DFT results

- GaN2Sc (space group R-3m): PBE unit cell volume (hexagonal axes, 12 atoms) 127.3 Å³
- NaLaHf2S6 (space group C2/m): r²SCAN cell volume V 525.0 Å³, number of formula units Z 2
- CdCsP (space group P4/nmm): HSE06 conventional cell volume 182.3 Å³, number of atoms in the cell 6, volume per atom 30.39 Å³
- AlCo4Fe (space group P4/nmm): r²SCAN unit cell volume (12 atoms) 136.1 Å³
- Rh3Si8Y8 (space group Pm): r²SCAN unit cell volume (Z = 1) 392.0 Å³
- Cd2MgSe6Zn3 (space group P3m1): PBEsol cell volume (12 atoms) 297.9 Å³
- Ni2RuTi (space group P4/mmm): LAK unit cell volume (Z = 1) 51.51 Å³
- ZrCo2 (space group Fd-3m): WC cell volume V 315.7 Å³, number of formula units Z 8, volume per atom 13.15 Å³
- MoV2 (space group Fmmm): r²SCAN cell volume V (12 atoms) 168.3 Å³, volume per atom 14.02 Å³
- B4Re (space group P63/mmc): r2SCANh unit cell volume 79.50 Å³, number of formula units Z 2, volume per atom 7.950 Å³
- AuPt (space group P4/mmm): PBEsol cell volume 31.89 Å³, number of formula units Z 1
- Al2S4Sr (space group Cccm): r2SCAN+rVV10 conventional cell volume 650.7 Å³, number of atoms in the cell 28